Calculated properties

NdS6Y3 (P21/m); r2SCAN; vibrational entropy (50 K) 25 J/(mol K); vibrational entropy (100 K) 91 J/(mol K); vibrational entropy (200 K) 214 J/(mol K); vibrational entropy (298 K) 302 J/(mol K); vibrational entropy (600 K) 469 J/(mol K); vibrational entropy (1000 K) 595 J/(mol K)
Cu2Ge2Tb (I4/mmm); r2SCAN; energy above hull 0.0 meV/atom; states at Fermi level 0.23 per eV per atom; unenhanced Sommerfeld coefficient 2.65 mJ/(mol K²); density 8.59 g/cm³
ScCu4Sn (F-43m); r2SCAN; energy above hull 98 meV/atom; cohesive energy 4.02 eV/atom; states at Fermi level 0.64 per eV per atom; unenhanced Sommerfeld coefficient 9.06 mJ/(mol K²); density 7.95 g/cm³; formation energy with spin-orbit coupling -0.205 eV/atom
CZn23Zr6 (Fm-3m); r2SCAN; energy above hull 0.0 meV/atom; cohesive energy 2.88 eV/atom; states at Fermi level 0.42 per eV per atom; unenhanced Sommerfeld coefficient 30.0 mJ/(mol K²); density 7.63 g/cm³
Sc3Ni2PdSn3 (P-62m); r2SCAN; energy above hull 45 meV/atom; cohesive energy 4.61 eV/atom; states at Fermi level 0.34 per eV per atom; unenhanced Sommerfeld coefficient 7.11 mJ/(mol K²); density 7.20 g/cm³; formation energy with spin-orbit coupling -0.690 eV/atom
MnFe3Al2B4 (Cm); PBEsol+DMFT; electronic heat capacity coefficient γ 64.26 mJ/(mol K²)
InNiSb (F-43m); PBEsol+DMFT; electronic heat capacity coefficient γ 3.003 mJ/(mol K²)
LaNiRuGa2 (I-4m2); r2SCAN; energy above hull 2 meV/atom; cohesive energy 4.66 eV/atom; states at Fermi level 0.40 per eV per atom; unenhanced Sommerfeld coefficient 4.70 mJ/(mol K²); density 8.00 g/cm³
Ca2HgS4Zn (I-42m); harmonic phonons in HSE06 (as a correction to r2SCAN's); vibrational entropy at 298 K by HSE06 276.8 J/(mol K); harmonic heat capacity at 298 K by HSE06 184.0 J/(mol K); ratio of the lowest phonon gap's upper edge to its lower (1 if there is no gap) by HSE06 1.04; highest phonon at Γ without the LO shift by HSE06 294 cm⁻¹; most imaginary phonon (negative, or 0 if there is none) by HSE06 0 cm⁻¹; lowest optical phonon at Γ (negative if imaginary) by HSE06 45 cm⁻¹
Al6GaZn (P4/mmm); r2SCAN; energy above hull 47 meV/atom; cohesive energy 3.19 eV/atom; states at Fermi level 0.32 per eV per atom; unenhanced Sommerfeld coefficient 5.92 mJ/(mol K²); density 3.89 g/cm³
Ag12Sr2Zn5 (R-3m); r2SCAN; energy above hull 24 meV/atom; cohesive energy 2.52 eV/atom; states at Fermi level 0.34 per eV per atom; unenhanced Sommerfeld coefficient 15.4 mJ/(mol K²); density 8.26 g/cm³
Ag2Au8Ga (C2/m); r2SCAN; energy above hull 32 meV/atom; cohesive energy 3.32 eV/atom; states at Fermi level 0.27 per eV per atom; unenhanced Sommerfeld coefficient 6.9 mJ/(mol K²); density 16.19 g/cm³; formation energy with spin-orbit coupling -0.052 eV/atom
PtZn2Zr (F-43m); r2SCAN; energy above hull 50 meV/atom; cohesive energy 4.23 eV/atom; states at Fermi level 0.39 per eV per atom; unenhanced Sommerfeld coefficient 3.68 mJ/(mol K²); density 10.72 g/cm³; formation energy with spin-orbit coupling -0.648 eV/atom
Zr6Ni16Al7 (Fm-3m); r2SCAN, harmonic; ratio of the lowest phonon gap's upper edge to its lower (1 if there is no gap) by r2SCAN 1.25; zero-point energy by r2SCAN 39.6 meV per atom; vibrational entropy at 298 K by r2SCAN 800 J/(mol K)
Bi2Si2Zr5 (Cmce); r2SCAN; energy above hull 0.0 meV/atom; cohesive energy 5.46 eV/atom; states at Fermi level 0.65 per eV per atom; unenhanced Sommerfeld coefficient 13.77 mJ/(mol K²); density 7.93 g/cm³; formation energy with spin-orbit coupling -0.739 eV/atom
Al3GdPd2 (P6/mmm); r2SCAN; energy above hull 0.0 meV/atom; cohesive energy 4.71 eV/atom; states at Fermi level 0.39 per eV per atom; unenhanced Sommerfeld coefficient 5.52 mJ/(mol K²); density 7.08 g/cm³
BeMg3N6P2 (P1); PET-OMAD-S (machine-learned potential); mean linear thermal expansion coefficient at 300 K 4.876 10⁻⁶/K; mean Grüneisen parameter at 300 K 0.970; heat capacity at constant pressure at 300 K 185.4 J/(mol K); entropy at 298.15 K 137.6 J/(mol K)
B2 GaNi (Pm-3m); r2SCAN; heat capacity at constant pressure at 300 K 50.0 J/(mol K); specific heat at 300 K 0.389 J/(g K); electrons part of heat capacity 0.6 J/(mol K)
AsCrNaO (Pmma); r2SCAN; energy above hull 266 meV/atom; cohesive energy 3.68 eV/atom; states at Fermi level 0.32 per eV per atom; unenhanced Sommerfeld coefficient 3.00 mJ/(mol K²); density 4.06 g/cm³
Ca2MgRu2 (Immm); r2SCAN; energy above hull 68 meV/atom; cohesive energy 3.67 eV/atom; states at Fermi level 0.32 per eV per atom; unenhanced Sommerfeld coefficient 3.75 mJ/(mol K²); density 4.66 g/cm³
Ti2Sn (I4/mmm); PBEsol+DMFT; electronic heat capacity coefficient γ 9.672 mJ/(mol K²)
Br6HfV (P-31m); r2SCAN+U+rVV10; vibrational entropy (50 K) 63.2 J/(mol K); vibrational entropy (100 K) 145.6 J/(mol K); vibrational entropy (200 K) 262.4 J/(mol K); vibrational entropy (298 K) 337.6 J/(mol K); vibrational entropy (600 K) 473.6 J/(mol K); vibrational entropy (1000 K) 575.2 J/(mol K)
C6NbTa3Ti2 (P3m1); PBEsol+DMFT; electronic heat capacity coefficient γ 9.07 mJ/(mol K²)
Cr2MoV8 (C2/m); r2SCAN; energy above hull 37 meV/atom; cohesive energy 4.55 eV/atom; states at Fermi level 1.25 per eV per atom; unenhanced Sommerfeld coefficient 32.3 mJ/(mol K²); density 6.94 g/cm³